crystal & symmetry & functional & result \\
\hline
ScZr$_6$N$_8$ & Fm$\bar{3}$m & r2SCAN & cell volume V (Z = 4) 748.2 Å³; volume per atom 12.47 Å³ \\
HgMg$_3$Te$_2$Se$_2$ & Amm2 & LDA & unit-cell volume (16 atoms) 464.7 Å³ \\
TiMo$_2$B$_6$ & R$\bar{3}$m & PBE & volume of the unit cell (hexagonal axes) 235.4 Å³; number of atoms in the cell 27 \\
V6PtAs & Pm-3 & r2SCAN & conventional cell volume (8 atoms) 108.1 Å³; volume per atom 13.51 Å³ \\
fcc copper & - & LAK & conventional cell volume 48.73 Å³; number of atoms in the cell 4 \\
V$_3$W & Cmcm & MS-B86bl & unit cell volume 222.9 Å³; number of formula units Z 4 \\
SrBeSbH & P3m1 & r2SCAN & unit cell volume 76.72 Å³; number of formula units Z 1; volume per atom 19.18 Å³ \\
Pd$_4$Au$_3$Sn$_2$ & C2/m & PET-OMAD-S (machine-learned potential) & unit cell volume (Z = 2) 297.6 Å³ \\
ZrSn$_2$Se$_6$ & P$\bar{3}$m1 & r2SCAN+D3(BJ) & unit cell volume (Z = 1) 234.3 Å³ \\
Hg$_8$S$_6$TeSe & Pm & r2SCAN & cell volume 440.7 Å³; number of formula units Z 1 \\
Cd$_3$HgS$_4$ & Pmm2 & PET-OMat-S (machine-learned potential) & conventional cell volume 210.8 Å³; number of atoms in the cell 8 \\
TlCu5Se3 & P4/mmm & r2SCAN & unit cell volume (9 atoms) 160.9 Å³ \\
lanthanum tungsten nitride & P2$_1$/m & PET-MAD-S 1.6 (machine-learned potential) & unit cell volume 166.5 Å³; number of atoms in the cell 10 \\
beryllium dibromide & Ibam & PET-MAD-S 1.6+D3(BJ) (machine-learned potential) & conventional cell volume 318.9 Å³; number of atoms in the cell 12 \\
niobium mononitride & I4$_1$md & PBE & unit-cell volume (8 atoms) 87.56 Å³ \\
SnGeSe$_2$ & R$\bar{3}$m & PET-OMAD-S (machine-learned potential) & unit cell volume (hexagonal axes) 285.2 Å³; number of formula units Z 3 \\
Y$_2$CoZn & P4/mmm & r2SCAN & cell volume (4 atoms) 84.68 Å³ \\
Ca4MgTe5 & R-3m & r2SCAN & unit-cell volume (hexagonal axes, Z = 3) 935.7 Å³; volume per atom 31.19 Å³ \\
Mg$_5$ZnO$_6$ & P$\bar{6}$m2 & PBE & unit cell volume (12 atoms) 137.3 Å³; volume per atom 11.44 Å³ \\
UZrC2 & P4/mmm & r2SCAN & unit cell volume 57.12 Å³; number of atoms in the cell 4 \\
W7Mo4Tc2Pb & P4/nmm & r2SCAN+rVV10 & volume of the conventional unit cell 917.8 Å³; number of formula units Z 4 \\
Li$_7$BaBi & P3m1 & PBEsol & cell volume 223.4 Å³; number of atoms in the cell 9 \\
zinc-blende cuprous chloride & F$\bar{4}$3m & PBEsol & unit cell volume (8 atoms) 148.2 Å³ \\
LaScTe2 & R-3m & r2SCAN & unit-cell volume (hexagonal axes) 355.2 Å³; number of atoms in the cell 12 \\